{"compound": "Ba₂MnO₄", "space_group": "I4/mmm", "method": "G₀W₀@HSE06", "least direct gap within one spin by G0W0 from HSE06 [eV]": 2.66, "splitting of the conduction edge between the spins by G0W0 from HSE06 [eV]": 0.00, "band gap by G0W0 from HSE06 [eV]": 2.52, "splitting of the valence edge between the spins by G0W0 from HSE06 [eV]": 0.00}